First-principles data

We ran DFT-r2SCAN on FSe2SrY (space group P4/nmm, tetragonal) and found that its mean Bader charge (Sr) is 1.64 e, its mean Bader charge (Y) is 1.94 e, its mean Bader charge (Se) is -1.36 e and its mean Bader charge (F) is -0.86 e.

When Pt2Cu5 (space group C2/c) is calculated with DFT-r2SCAN, the mean Bader charge (Pt) is -0.57 e and the mean Bader charge (Cu) is 0.23 e.

We ran DFT-r2SCAN on CuIn2Nb (space group P4/mmm, tetragonal) and found that its mean Bader charge (Nb) is 0.68 e, its mean Bader charge (Cu) is -0.40 e and its mean Bader charge (In) is -0.14 e.

When CSe3Y4 (space group I4/mmm, tetragonal) is calculated with DFT-r2SCAN, the mean Bader charge (Y) is 1.75 e, the mean Bader charge (C) is -2.31 e and the mean Bader charge (Se) is -1.57 e.